According to r²SCAN, a (01-12) slab of Ga<sub>2</sub>Li<sub>3</sub> (space group R-3m) (outermost layer Li, subsurface Li and Ga and, on the other side, outermost layer Li, subsurface Ga) has a surface energy averaged over both terminations of 0.80 J/m² and an average tensile surface stress (τ<sub>11</sub> + τ<sub>22</sub>)/2 of 0.5 N/m.
At the r²SCAN level, a (0001) slab of Sn<sub>3</sub>AgZr<sub>5</sub> (space group P6<sub>3</sub>/mcm) (outermost layer Zr<sub>3</sub>Sn<sub>3</sub>, subsurface Zr<sub>2</sub>Ag and, on the other side, outermost layer Zr<sub>2</sub>Ag, subsurface Zr<sub>3</sub>Sn<sub>3</sub>) shows a surface energy averaged over both terminations of 1.54 J/m² and an average tensile surface stress (τ<sub>11</sub> + τ<sub>22</sub>)/2 of 1.5 N/m.